Crystal & Symmetry & System & Theory & Remark & Result \\
\hline
Mg3Mn3Se4Te2 & No. 156 & - & r2SCAN meta-GGA & not the ground state & lowest optical-branch frequency at the BZ center (negative for an imaginary mode) 23.78 cm⁻¹ \\
iridarsenite (iridium diarsenide) & No. 14 & - & r2SCAN meta-GGA & - & Ir RMS displacement per axis at 298 K 0.050 Å; As RMS displacement per axis at 298 K 0.057 Å \\
CoAlSe3 & No. 160 & - & r2SCAN+rVV10 & - & enthalpy of formation -0.60 eV atom⁻¹ \\
Ca3Au2Ge3 & Cmcm & - & r2SCAN meta-GGA & - & calculated Eg^SOC 0.00 eV \\
InGaThBr6 & No. 163 & - & r2SCAN+SOC & - & r²SCAN bandgap including SOC 2.81 eV \\
AgGaI2Br2 & No. 1 & - & r2SCAN+rVV10 & - & Ag 4d PDOS per atom integrated over occupied states 9.9; occupied Ag 4d band centre relative to the VBM -2.27 eV; Ga 4s PDOS per atom integrated over occupied states 1.0; occupied Ga 4s band centre relative to the VBM -7.18 eV; Ga 4p PDOS per atom integrated over occupied states 1.7; I 5p PDOS per atom integrated over occupied states 5.2 \\
BeAl2Se4 & No. 82 & temperature: 300 & Boltzmann equation in r2SCAN+rVV10 & - & average lattice thermal conductivity at 300 K (r2SCAN+rVV10) 15.9 W/mK; smallest eigenvalue of the κL tensor at 300 K (r2SCAN-BTE) 15.30 W/mK; max-to-min anisotropy ratio of the phonon thermal conductivity at 300 K from r²SCAN BTE calculations 1.11; r2SCAN Boltzmann-equation mean phonon linewidth relative to frequency at 300 K 0.51 %; off-diagonal share of the lattice thermal conductivity at 300 K from r2SCAN Boltzmann transport 0.37 % \\
α-N & Pa-3 & at 4.5 GPa & SevenNet-0+D3(BJ) (machine-learned potential) & doubtful: the result may have an error that comes from the set-up or the analysis & lowest optical-branch frequency at the BZ center (negative for an imaginary mode) 91.97 cm⁻¹ \\